With PBE, we obtain for BaReO3 (P63/mmc) a crystallographic density D_x of 7.992 g/cm3, a mean NN distance of 2.197 Å, a unit-cell parameter a of 5.772 Å, a cell length c of 5.351 Å and an average of the 6 shortest interatomic distances from the Re site of 2.023 Å.
With r2SCAN, we obtain for MnCuAl (I4mm) a crystallographic density D_x of 5.95 g/cm3, an energy relative to competing phases of 77 meV per atom, a cohesive energy of the solid of 3.75 eV/atom and an electronic DOS g(E_F) of 0.46 per eV per atom.